Simulation summary

formula & space group & method & remark & result \\
\hline
α-InCl & P213, no. 198 & BLYP & it relaxed far from the starting structure & unit cell volume (Z = 32) 2481 Å³ \\
Hg3OCl4 & P213, no. 198 & DFT (r2SCAN) & - & unit cell volume (32 atoms) 808.3 Å³ \\
rocksalt ScN & - & PET-OMat-S (machine-learned potential) & - & unit cell volume (8 atoms) 92.22 Å³; volume per atom 11.53 Å³ \\
Fe5Rh4Ni & P4/m, no. 83 & DFT (PBE) & - & unit cell volume (Z = 1) 132.2 Å³; volume per atom 13.22 Å³ \\
LiCaTl2 & F-43m, no. 216 & PET-MAD-S 1.6 (machine-learned potential) & - & unit cell volume 405.3 Å³; number of atoms in the cell 16 \\
BaCd3S4 & P3121, no. 152 & r²SCAN+rVV10 & - & unit cell volume 643.0 Å³; number of formula units Z 3; volume per atom 26.79 Å³ \\
Sr2LaNbO6 & C2/m, no. 12 & hybrid DFT (HSE06) & - & unit cell volume (20 atoms) 301.6 Å³ \\
SrIn2H2 & P-3m1, no. 164 & optB88-vdW & - & unit cell volume (Z = 1) 98.62 Å³ \\
Cd3Hg3Se5Te & P3m1 & PET-OMAD-S (machine-learned potential) & - & unit cell volume 352.9 Å³; number of atoms in the cell 12 \\
Sr2TiHfO6 & P4/mmm, no. 123 & DFT (LDA) & - & unit cell volume 124.7 Å³; number of formula units Z 1; volume per atom 12.47 Å³ \\
MgPt4Pd4 & I4/mmm, no. 139 & hybrid DFT (HSE06) & - & unit cell volume 270.2 Å³; number of formula units Z 2 \\
NbMo & Cmmm & PET-MAD-S 1.6 (machine-learned potential) & - & unit cell volume 67.30 Å³; number of atoms in the cell 4; volume per atom 16.82 Å³ \\
NiP & P63/mmc & DFT (PBEsol) & - & unit cell volume 48.39 Å³; number of atoms in the cell 4; volume per atom 12.10 Å³ \\
Cu10InSn & C2/m & DFT (r2SCAN) & - & unit cell volume 314.1 Å³; number of atoms in the cell 24 \\
Sn2In2STe4 & P-3m1 & rev-vdW-DF2 & - & unit cell volume 271.2 Å³; number of formula units Z 1 \\
Al3SbAs2 & I-4m2, no. 119 & DFT (PBEsol) & - & unit cell volume (12 atoms) 298.4 Å³; volume per atom 24.86 Å³ \\
Zn2OSe & I-42d & DFT (r2SCAN) & - & unit cell volume (16 atoms) 262.6 Å³ \\
HfZrO4 & P21/m & SevenNet-l3i5 (machine-learned potential) & - & unit cell volume 138.2 Å³; number of atoms in the cell 12 \\
Co4Pd3Ni & Immm, no. 71 & DFT (PBEsol) & - & unit cell volume 194.1 Å³; number of formula units Z 2 \\
CrMoSi2C4 & P3m1, no. 156 & DFT (PBEsol) & - & unit cell volume 175.5 Å³; number of atoms in the cell 16 \\
Ca4ZnO5 & R-3m, no. 166 & r²SCANh & - & unit cell volume (hexagonal axes) 383.4 Å³; number of atoms in the cell 30; volume per atom 12.78 Å³ \\
CdHg3S3Te & Pmm2, no. 25 & rev-vdW-DF2 & - & unit cell volume (8 atoms) 186.4 Å³ \\
MgHgZn2Se4 & I-42m & HSE06+D3 & - & unit cell volume 388.5 Å³; number of atoms in the cell 16 \\
KNaGa2Te4 & I422, no. 97 & DFT (PBEsol) & - & unit cell volume 469.3 Å³; number of formula units Z 2 \\
MoSeI & F-43m & r²SCAN+rVV10 & - & unit cell volume (Z = 16) 1168 Å³; volume per atom 24.34 Å³ \\
AgBiTe2 & R-3m, no. 166 & r²SCAN+rVV10 & - & unit cell volume (hexagonal axes, Z = 3) 348.2 Å³ \\
MgO & Fm-3m & AFQMC & - & unit cell volume (Z = 4) 74.59 Å³ \\
Ir2O3 & Pmn21, no. 31 & DFT (r2SCAN) & - & unit cell volume (70 atoms) 779.1 Å³ \\
Zr4CuZn & P4/mmm, no. 123 & OFR2 & - & unit cell volume (Z = 1) 116.4 Å³ \\
NiB & C2/m, no. 12 & DFT (PBEsol) & - & unit cell volume (Z = 4) 68.78 Å³ \\
GdAgTe2 & P-421m, no. 113 & MACE-MPA-0+D3(BJ) (machine-learned potential) & - & unit cell volume (Z = 2) 228.5 Å³; volume per atom 28.57 Å³ \\
RbScSiO4 & P63, no. 173 & DFT (r2SCAN) & - & unit cell volume 243.2 Å³; number of atoms in the cell 14; volume per atom 17.37 Å³ \\